Simulation summary

With HSE, we obtain for the Fe–B complex (Fe_i–B_Si) in diamond cubic Si (space group Fd-3m) a binding energy of the complex (B_Si′ + Fe_i^• + h⁺ → (B_Si-Fe_i)^•, energy cost of separating the pair) of 0.73 eV and a binding energy of the complex (B_Si′ + Fe_i^• → (B_Si-Fe_i)^×, energy cost of separating the pair) of 0.66 eV. With HSE, we obtain for Y on Al's site next to a vacancy of O in α-Al2O3 (space group R-3c) a binding energy of the complex (Y_Al^× + V_O^•• → (Y_Al-V_O)^••, energy cost of separating the pair) of 0.96 eV, a binding energy of the complex (Y_Al^× + V_O^• → (Y_Al-V_O)^•, energy cost of separating the pair) of 1.07 eV, a binding energy of the complex (Y_Al^× + V_O^× → (Y_Al-V_O)^×, energy cost of separating the pair) of 0.83 eV, a binding energy of the complex (Y_Al^× + V_O′ → (Y_Al-V_O)′, energy cost of separating the pair) of 1.82 eV and a binding energy of the complex (Y_Al^× + V_O′′ → (Y_Al-V_O)′′, energy cost of separating the pair) of 1.83 eV. Calculations on the O–W complex (O_i–W_Hf) in monoclinic HfO2 with r²SCAN yield a binding energy of the complex (W_Hf^•• + O_i′′ → (W_Hf-O_i)^×, energy cost of separating the pair) of 1.21 eV and a binding energy of the complex (W_Hf^• + O_i′′ → (W_Hf-O_i)′, energy cost of separating the pair) of 0.73 eV. With r²SCAN, we obtain for the O–Cl complex (O_i–Cl_O) in baddeleyite (ZrO2) (remark: Cl_O–O_i(+5) has rearranged away from the named sites; the host may rearrange around Cl_O–O_i(+5); Cl_O–O_i(+5) may not be converged; the host may rearrange around Cl_O(+3)) a binding energy of the complex (Cl_O^••• + O_i^•• → (Cl_O-O_i)^•••••, energy cost of separating the pair) of 0.07 eV. With HSE, we obtain for the Zn–S complex (Zn_Ga–S_O) in monoclinic Ga2O3 (remark: S_O(+4) may not be converged; the host may rearrange around S_O(+4)) a binding energy of the complex (S_O^•••• + Zn_Ga′ → (S_O-Zn_Ga)^•••, energy cost of separating the pair) of 2.20 eV. With r²SCAN, we obtain for the Zr–Si complex (Zr_La–Si_La) in hexagonal La2O3 (space group P-3m1) (remark: the host may rearrange around Si_La–Zr_La(0)) a binding energy of the complex (Si_La′ + Zr_La^• → (Si_La-Zr_La)^×, energy cost of separating the pair) of 0.77 eV.